First-principles data

1. O7RuY2 in Pmc2_1: r2SCAN+rVV10 volume of the unit cell (Z = 8) 1076 Å³, volume per atom 13.45 Å³
2. LuNb2O8Y in C2: MACE-MPA-0 (machine-learned potential) volume of the unit cell (Z = 2) 300.1 Å³
3. SrLa5Al3 in P63/mcm: DFT (r2SCAN) volume of the unit cell 562.3 Å³, number of formula units Z 2, volume per atom 31.24 Å³
4. CuFeGa4O8 in I-4m2: r2SCAN+U volume of the unit cell (28 atoms) 291.5 Å³
5. HfNbO6Sr2 in P4/mmm: r2SCAN+rVV10 volume of the unit cell (Z = 1) 135.8 Å³
6. ordered Sn0.5Ge2.5V2 in I-4: PET-OMAD-S (machine-learned potential) volume of the unit cell 351.6 Å³, number of atoms in the cell 20
7. ordered In2S2.5Se0.5 in C2: DFT (PBE) volume of the unit cell (20 atoms) 468.2 Å³, volume per atom 23.41 Å³
8. Ge3Zr5 in P6_3/mcm: vdW-DF-cx volume of the unit cell 310.1 Å³, number of atoms in the cell 16, volume per atom 19.38 Å³
9. ordered Si0.5Sn0.5 in P-6m2: GFN1-xTB (tight binding) volume of the unit cell 109.0 Å³, number of atoms in the cell 4
10. Sc5Al in P21/m: DFT (r2SCAN) volume of the unit cell (12 atoms) 274.4 Å³, volume per atom 22.87 Å³
11. V4Mn5Zn in P4/mmm: DFT (r2SCAN) volume of the unit cell 136.5 Å³, number of formula units Z 1
12. Ba3Ga3Rh in C2/m: DFT (r2SCAN) volume of the unit cell 858.2 Å³, number of formula units Z 4